Simulation summary

Task: estimate the time-dependent LDA result for LiMgCl3 (R-3).
Answer: energy of the dominant peak in the electron energy-loss spectrum from time-dependent DFT 20.0 eV